Within r²SCAN, SrCa₅S₆ in C2/m (at 600 K) is found to have an a-axis lattice thermal conductivity of a single 100 nm grain of 3.3 W/m·K, an intragranular κ_lat along the b axis (grain size 100 nm) of 3.1 W/m·K and an intragrain lattice thermal conductivity along c for a grain size of 100 nm of 3.5 W/m·K.
Within r2SCAN shifted to the HSE06 gap, BaYCuS₃ in P2₁/m is found to have a calculated absorption onset energy minus bandgap of 0.82 eV, a threshold energy for direct absorption of 10 per micrometer of 3.52 eV, an optical absorption coefficient for vertical transitions at a wavelength of 589 nm of 0.30 per μm and a limiting efficiency of a 0.5-micrometre-thick solar cell based on the direct absorption spectrum of 10.0 %.